Calculated properties

BaSrSnO4 (Cmcm); DFT (r2SCAN); CBM effective mass: 0.39 m0
Sr3WN4 (Pmn21); DFT (r2SCAN) (remark: signs depend on the cell's orientation); electro-optic tensor element r33: 5.01 pm/V; electro-optic tensor element r23: -2.16 pm/V; electro-optic tensor element r13: -2.06 pm/V; electro-optic tensor element r51: -1.58 pm/V; electro-optic tensor element r42: -1.22 pm/V
CaTa2O(P4O13)(P2O7) (C2/m), N on O's site, site 8j at 0.09 0.38 0.97; r2SCAN with HSE06 band edges; zero-phonon line energy E_ZPL for capture of an electron by the defect with charge 0: 3.00 eV; avg. phonon energy (e⁻ capture at q = 0): 82 meV
Co2HfSi2 (I4/mmm), Ca substituting for Hf, 1 in 5; DFT (r2SCAN); substitution energy E_sub: 0.97 eV
ZnRe2O8 (P-3m1), nanosheet, 2 layers; r2SCAN+rVV10; calculated minimum direct band gap: 4.373 eV
LaSc8Mg23(1 1 0) slab (P4/mmm); DFT (r2SCAN); γ_surf: 1.02 J/m^2
CrFeB (Ima2); DFT (r2SCAN); distance between nearest boron atoms: 2.10 Å; nearest-neighbour Cr–B distance: 2.17 Å; nearest-neighbour Fe–B distance: 2.17 Å
K2FeIrO6 (Fm-3m); r2SCAN+U; ε2 at 3 eV excluding the intraband (Drude) term: 4.2; ε2 at 5 eV excluding the intraband (Drude) term: 1.9